Simulation summary

compound	space group	case	functional	remark	result
Li5O6Tc	#12	-	DFT-r2SCAN	-	average self-force constant of Li 58 N/m; average self-force constant of Tc 656 N/m; average self-force constant of O 211 N/m
N3ScTi2	#71	-	DFT-r2SCAN	-	r2SCAN resistivity of a square wire of width 8 nm at 300 K, including any spin-orbit correction 25.3 μΩ-cm; r2SCAN Drude scattering time τ of electrons at 300 K, including any SOC correction 6.9 fs; phonon contribution to the resistivity at 77 K from Ziman's formula with the r2SCAN functional and any spin-orbit coupling (SOC) correction 1.28 μΩ-cm; r2SCAN plasma energy including any spin-orbit correction 6.08 eV; phonon-limited TCR at 300 K (r2SCAN, including any SOC correction) 0.454 % per K; r2SCAN electrical resistivity anisotropy ratio (max/min, including any SOC correction) 1.30
Br9RbTi2	#13	Al substituting for Ti (AlTi)	r²SCAN+rVV10 with HSE06 band edges	further charges may be stable	zero-phonon line (ZPL) for electron capture at q = 0 1.46 eV; Franck–Condon shift for electron capture at charge 0 0.74 eV; ⟨ħω⟩ (e⁻ capture, initial q = 0) 21 meV; lower bound on the Huang–Rhys factor S for electron capture in charge state 0 34.2; classical ΔEb for nonradiative electron capture at charge 0 0.18 eV; luminescence peak if a centre of charge 0 captures an electron radiatively 0.73 eV
GeMoSc	#62	-	DFT-r2SCAN	-	DOS at EF 0.45 per eV per atom